Computed values

compound & space group & method & unit-cell volume (Z = 4) [Å³] \\
\hline
C$_7$Y$_4$ & #14 & HSE & 632.3 \\